{"compound": "half-Heusler AuBiCa", "system": "Al in dilute solid solution", "method": "r2SCAN+rVV10", "remark": "it replaces Bi", "heat of solution ΔH_sol at the solubility limit [eV]": 0.41, "solute relaxation volume [Å³ per solute atom]": -7.7}
{"compound": "Ba2Mn3O2Sb2", "space_group": "I4/mmm", "system": "Co in dilute solid solution", "method": "r²SCAN", "remark": "it replaces Mn", "heat of solution ΔH_sol at the solubility limit [eV]": 1.26, "solute relaxation volume [Å³ per solute atom]": -9.7, "solute magnetic moment [μ_B]": 1.8}
{"compound": "Pd3Te2", "space_group": "Cmcm", "system": "dilute Sn solute", "method": "r²SCAN", "remark": "it replaces Te", "heat of solution ΔH_sol at the solubility limit [eV]": 0.49, "solute relaxation volume [Å³ per solute atom]": -2.4}
{"compound": "AlCoMn2", "space_group": "F-43m", "system": "Sn in dilute solid solution", "method": "r²SCAN", "remark": "it replaces Al", "heat of solution ΔH_sol at the solubility limit [eV]": 0.82, "solute relaxation volume [Å³ per solute atom]": 10.1}
{"compound": "laitakarite (Bi4Se3)", "space_group": "R-3m", "system": "Al in dilute solid solution", "method": "r2SCAN+rVV10", "remark": "it replaces Bi", "heat of solution ΔH_sol at the solubility limit [eV]": 0.97, "solute relaxation volume [Å³ per solute atom]": -13.2}
{"compound": "CoHfSi", "space_group": "Pnma", "system": "Cu in dilute solid solution", "method": "r²SCAN", "remark": "it replaces Co", "heat of solution ΔH_sol at the solubility limit [eV]": 0.15, "solute relaxation volume [Å³ per solute atom]": 1.9}
{"compound": "YCu6O8", "space_group": "Fm-3m", "system": "dilute Al solute", "method": "r²SCAN", "remark": "it replaces Y", "heat of solution ΔH_sol at the solubility limit [eV]": 1.64, "solute relaxation volume [Å³ per solute atom]": -16.8}
{"compound": "SrRuO3 (SRO)", "space_group": "Pnma", "system": "Y in dilute solid solution", "method": "r²SCAN", "remark": "it replaces Ru", "heat of solution ΔH_sol at the solubility limit [eV]": 0.48, "solute relaxation volume [Å³ per solute atom]": 14.7}
{"compound": "Cu4Ge4Y3", "space_group": "Immm", "system": "Sb in dilute solid solution", "method": "r²SCAN", "remark": "it replaces Ge", "heat of solution ΔH_sol at the solubility limit [eV]": 0.29, "solute relaxation volume [Å³ per solute atom]": 8.4}
{"compound": "PtSc3Si3", "space_group": "Pnma", "system": "As in dilute solid solution", "method": "r²SCAN", "remark": "it replaces Si", "heat of solution ΔH_sol at the solubility limit [eV]": 0.92, "solute relaxation volume [Å³ per solute atom]": 1.5}
{"compound": "L12 ScAl3", "space_group": "Pm-3m", "system": "dilute Si solute", "method": "r²SCAN", "remark": "it replaces Al", "heat of solution ΔH_sol at the solubility limit [eV]": 0.38, "solute relaxation volume [Å³ per solute atom]": -3.6}
{"compound": "hexagonal dinickel phosphide", "system": "Si in dilute solid solution", "method": "r²SCAN", "remark": "it replaces P", "heat of solution ΔH_sol at the solubility limit [eV]": -0.02, "solute relaxation volume [Å³ per solute atom]": 0.7}
{"compound": "α-molybdenum disilicide", "space_group": "I4/mmm", "system": "Ta in dilute solid solution", "method": "r²SCAN", "remark": "it replaces Mo", "heat of solution ΔH_sol at the solubility limit [eV]": 0.42, "solute relaxation volume [Å³ per solute atom]": 3.1}
{"compound": "Fe6Ge6Ti", "space_group": "P6/mmm", "system": "P in dilute solid solution", "method": "r²SCAN", "remark": "it replaces Ge", "heat of solution ΔH_sol at the solubility limit [eV]": 1.07, "solute relaxation volume [Å³ per solute atom]": -0.6}
{"compound": "rock-salt titanium nitride", "space_group": "Fm-3m", "system": "Pd in dilute solid solution", "method": "r²SCAN", "remark": "it replaces Ti", "heat of solution ΔH_sol at the solubility limit [eV]": 3.45, "solute relaxation volume [Å³ per solute atom]": 4.9}
{"compound": "BaGe2Ni2", "space_group": "Pnma", "system": "As in dilute solid solution", "method": "r²SCAN", "remark": "it replaces Ge", "heat of solution ΔH_sol at the solubility limit [eV]": 0.31, "solute relaxation volume [Å³ per solute atom]": -0.6}